r2SCAN+rVV10 run on CsLiPaTe4 (space group P21/m) finished: density of states at the Fermi energy including spin-orbit interaction = 0.26 per eV per atom
HSE06+D3(BJ) run on hafnium trisulphide (space group P21/m, no. 11) finished: theoretical width of the largest electronic gap close to E_F = 1.966 eV, theoretical occupied-unoccupied gap = 1.966 eV; vs observed: optical gap 2.8 eV (ZrSe3 type, optical absorption)
r2SCAN meta-GGA run on Ba8Rh3RuO16 (space group I4/mmm, no. 139) finished: atomic volume = 15.3 A^3/atom
r2SCAN meta-GGA run on HfZn3Ga3 (space group R-3m) finished: average DOS within approximately ±0.2 eV of the Fermi level = 0.271 states/eV per atom
r2SCAN meta-GGA run on Zn2GaAl2 (space group C2/m, no. 12) (remark: elastically unstable) finished: density = 5.18 g/cm^3
r2SCAN meta-GGA run on Rb5OsO6 (space group C2/m, no. 12) finished: theoretical minimum direct band gap = 0.20 eV, theoretical fundamental gap including spin–orbit effects = 0.15 eV
r2SCAN meta-GGA run on CuZnSe2 (space group R3m, no. 160) finished: Im ε_inter at ħω = 0.5 eV = 26, Im ε_inter at ħω = 0.75 eV = 17, Im ε_inter at ħω = 1 eV = 11, Im ε_inter at ħω = 1.25 eV = 4.4, Im ε_inter at ħω = 1.5 eV = 1.5, Im ε_inter at ħω = 2 eV = 0.63
PBEsol+SOC run on SrCaMnSe3 (space group Cmcm, no. 63), Fe_{Mn} center, substituted fraction x = 1/6 (remark: not the ground state) finished: total spin moment per cell = 28.99 μ_B, largest atomic spin magnetic moment = 4.118 μ_B, largest absolute orbital contribution to an atom's magnetic moment = 0.120 μ_B
r2SCAN meta-GGA run on Y3Cu4Ge4 (space group Immm, no. 71) finished: atomic volume = 17.5 A^3/atom
r2SCAN+U run on CUBICON-type Na3VP3O9N finished: Curie temperature = 1.4 K, mean-field ordering temperature = 2.0 K, Θ_CW = 2.0 K, magnon bandwidth = 0.76 meV, spin-wave stiffness coefficient = 2.9 meV Å², micromagnetic exchange constant = 0.01 pJ/m
r2SCAN meta-GGA run on LuSF (space group R-3m) finished: linear strain along a (%) per 1% increase in volume = 0.35, per cent change in c-axis length for a unit-cell volume change of 1 per cent = 0.31
r2SCAN + spin-orbit coupling run on Sr3(BO3)P (space group P63/mmc, no. 194), hole carriers finished: Seebeck coefficient at 900 K and a carrier concentration of 1e+18 cm⁻³ = 764 μV K⁻¹, Seebeck coefficient at 900 K and a carrier concentration of 1e+19 cm⁻³ = 565 μV K⁻¹, Seebeck coefficient at 900 K and a carrier concentration of 1e+20 cm⁻³ = 366 μV K⁻¹, Seebeck coefficient at 900 K and a carrier concentration of 1e+21 cm⁻³ = 165 μV K⁻¹